Crystal & Symmetry & Case & Method & Remark & Result \\
\hline
Ga2AlAsBi2 & P3m1 & on the lattice of Ga2AlAsSb2 & HSE06 & - & calculated band gap 0.00 eV \\
CeRbS2 & #166 & -1.2% uniaxial strain along [1-100] & PBEsol & without LO-TO splitting & ω_max(Γ) 245 cm-1 \\
SrSeO3 & #11 & interstitial lithium atom (Li_i), in the growth that favours it most & r2SCAN with HSE06 band edges & further charges may be stable & midgap formation energy 0.71 eV \\
In3Au5Ba2 & #72 & - & r²SCAN & - & mean Bader atomic volume of barium 26.9 Å³; mean Bader atomic volume of gold 28.0 Å³; mean Bader atomic volume of indium 21.4 Å³ \\
As2TeSe2 & #12 & - & HSE06 + SOC & - & intrinsic S at 600 K -487 uV/K; intrinsic S at 900 K -365 uV/K \\
Rh2TiSc & #123 & - & r²SCAN & - & volume-normalised absorption cross-section of a small spherical particle in water over 400–700 nm 13 μm²/μm³; volume-normalised absorption cross-section of a small spherical particle in water over 700–1350 nm 6.0 μm²/μm³ \\
Fe7Mg2O12 & #15 & - & r2SCAN+U & - & atomic volume 10.6 Å³ per atom \\
ZnTe & - & lithium replacing zinc (LiZn), in the growth that favours it most & r2SCAN+rVV10 with HSE06 band edges & - & defect formation energy ΔHD,q (q = 0, EF = EV) 0.90 eV; defect formation energy ΔHD,q (q = -1, EF = EV) 0.97 eV \\
Mg2Fe3Sb & R-3m & - & r²SCAN & - & plasma frequency ωp 2.60 eV; √⟨v_F²⟩ 2.41 ×10⁵ m/s; resistivity–mean free path product (ρλ) 19.2 ×10⁻¹⁶ Ω m²; min. plasma freq. 2.50 eV; highest plasma frequency ωp in any direction 2.65 eV; ρλ along the most favorable axis 18.6 ×10⁻¹⁶ Ω m² \\
KIr(PO4)2 & C2/m & - & r²SCAN & - & E_hull 8 meV per atom; cohesion energy 5.01 eV per atom; D_calc 4.23 g cm⁻³; heat of formation with spin-orbit effects included -1.900 eV per atom; E_coh (SOC) 4.96 eV per atom \\
β-Ga2O3 & #12 & interstitial palladium atom (Pd_i) & r2SCAN with HSE06 band edges & further charges may be stable & number of singly occupied orbitals in the +4 charge state 0.00; number of singly occupied orbitals in the +2 charge state 0.00; number of singly occupied orbitals in the +1 charge state 1; number of singly occupied orbitals in the 0 charge state 0.00 \\
SnNiNd & #62 & - & r²SCAN & - & superconducting gap Δ neglecting 4f magnetic moments 0.17 meV; superconducting gap spread without 4f moments 29 %; λL (no 4f moments) 86 nm; superconducting coherence length without 4f magnetic moments 230 nm; Sommerfeld constant γ including the electron-phonon factor (1 + λ) 8.9 mJ/(K² mol of formula units); total DOS at the Fermi level (both spins) 0.82 per eV per atom \\